Calculated properties

1. orthorhombic PdSe2(001) grown on tetragonal BaCu2O2(001): r2SCAN+rVV10 with HSE06 band edges hole barrier from PdSe2 into BaCu2O2 0.61 eV
2. Sr2Cu3ZnGa4 intermetallic (P-4m2): r2SCAN imaginary part of the dielectric constant due to interband transitions at 0.5 eV 50, imaginary part of the dielectric constant due to interband transitions at 0.75 eV 31, imaginary part of the dielectric constant due to interband transitions at 1 eV 30, imaginary part of the dielectric constant due to interband transitions at 1.25 eV 22, imaginary part of the dielectric constant due to interband transitions at 1.5 eV 23, imaginary part of the dielectric constant due to interband transitions at 2 eV 13
3. Ba3STe2 (I4/mmm): r2SCAN lowest optical phonon frequency at Γ (imaginary shown as negative) 38.02 cm-1, lattice thermal conductivity (κ_xx + κ_yy + κ_zz)/3 at room temperature 2.098 W/mK, lattice thermal conductivity perpendicular to the c axis at room temperature 2.531 W/mK, directionally averaged lattice thermal conductivity at room temperature without isotope scattering 2.119 W/mK
4. Ho2Au2In intermetallic (P4/mbm): r2SCAN D(E_F) with spin-orbit interaction 0.61 per eV per atom
5. Ca2Cu2Sn3 (C2/m): r2SCAN V_zz(Ca) 1.14 ×10²¹ V/m², electric field gradient asymmetry η at the calcium nucleus 0.56, absolute value of eQV_zz/h at the calcium nucleus 1.13 MHz, Ca NQR frequency ν_NQR (highest line) 0.234 MHz, V_zz(Cu) 1.09 ×10²¹ V/m², electric field gradient asymmetry η at the copper nucleus 0.12
6. CuRuTaO6 (Pc): r2SCAN+U Cu-site μ_spin magnitude (incl. SOC) 0.74 μB, Ru-site μ_spin magnitude (incl. SOC) 1.44 μB
7. Mn2CoPd intermetallic (Fm-3m): r2SCAN formation energy -0.2 eV per atom
8. Na2MnGeS4 (I-4): HSE06 net magnetic moment μ 0.0 μ_B/atom